When Nb substituting for Mo in MoP2 (Cmc21) (1 in 12) is calculated with PET-OMat-S (machine-learned potential), the substitution energy is -0.30 eV.

We ran a photodiode's simulation (drift-diffusion, with HSE06's gap and AMSET on r2SCAN's bands) on Cu2Ba2O3 (C2/m, monoclinic) and found that its photodiode bandwidth is 0.69 GHz, its bandwidth-efficiency product is 0.69 GHz, its saturation current density is 51.0 A/cm² and its quantum efficiency at 248 nm is 100 %.

We ran DFT (r2SCAN) on Y4GePS2 (P2/m, monoclinic) and found that its volume is 22.9 Å³/atom.

We ran hybrid DFT (HSE06) on chlorine in an interstitial position (Cl_i) in non-crystalline TeO2 (remark: this method failed its lab check; a learned potential made the glass; the carrier often lies away from the defect) and found that its standard deviation over sites of the transition level above valence band (+1/0) is 0.40 eV and its standard deviation over sites of the transition level above valence band (+1/-1) is 0.16 eV.

When ZnIrMg (Amm2, orthorhombic) is calculated with DFT (PBEsol), the density of states within about 0.4 eV of the Fermi level is 0.293 states/eV per atom.

We ran DFT (r2SCAN) on Zn3Rh4Zr (P4/mmm, tetragonal) and found that its plasma frequency is 4.43 eV, its rms Fermi velocity is 5.65 ×10⁵ m/s, its resistivity times mean free path is 14.7 ×10⁻¹⁶ Ω m², its lowest plasma frequency is 4.28 eV, its highest plasma frequency is 4.50 eV and its resistivity times mean free path along best axis is 14.2 ×10⁻¹⁶ Ω m².

When the (110) facet of ordered BaTe0.5Se2.5 (Cm, monoclinic) (outermost layer Se, subsurface BaSe2 and, on the other side, outermost layer BaSe2, subsurface Te) is calculated with r2SCAN+rVV10, the mean surface energy is 0.50 J/m² and the mean tensile surface stress averaged over directions is 0.7 N/m.

We ran DFT (r2SCAN) on ScGeNbO6 (P42nm) (at 600 K) and found that its frequency below which heat is carried (50%) is 94 cm-1 and its frequency below which heat is carried (90%) is 270 cm-1.

We ran r2SCAN+rVV10 on MnTaW6Se16 (Amm2) and found that its density is 8.68 g/cm³, its energy above competing phases is 46 meV/atom and its cohesive energy is 5.01 eV/atom.

We ran DFT (r2SCAN) on NaRh2GeAs (I4mm) and found that its reflectance (450 nm) is 47 %, its reflectance (550 nm) is 50 %, its reflectance (633 nm) is 49 % and its reflectance (650 nm) is 49 %.

When Sn2Cd2RbCs3Te8 (P222, orthorhombic) is calculated with DFT-LDA (remark: doubtful: it includes the strain energy of another functional's geometry), the energy of mixing from Rb2CdSnTe4 and Cs2CdSnTe4 in the I-42m structure is 2.019 meV/atom.

When FePdAgAu (P4mm) is calculated with DFT (r2SCAN), the magnetisation is 0.65 T and the spin polarisation at Fermi level is -56 %.

We ran DFT (r2SCAN) on Al4YCa (F-43m, cubic) and found that its unscreened plasma energy of free electrons is 4.38 eV, its lowest plasmon is 13.82 eV, its sunlight absorbed by an opaque piece is 39 %, its daylight through a 10 nm film is 15 % and its mean interband ε2 from 800 to 2500 nm is 36.

When tin replacing bismuth (Sn_Bi) in VMgBiO5 (P21/c, monoclinic) is calculated with r2SCAN with HSE06 band edges (remark: further charges may be stable), the emission width at 300 K (hole capture at charge -1) is 0.62 eV.

When ZnGeP2O8 (C2/m, monoclinic) (at 300 K) is calculated with DFT (r2SCAN), the lattice thermal conductivity (b) is 5.1 W/(m K).

When Ag3Pd2Li (P4/mmm, tetragonal) is calculated with DFT (r2SCAN), the net magnetic moment is 0.00 μB/atom.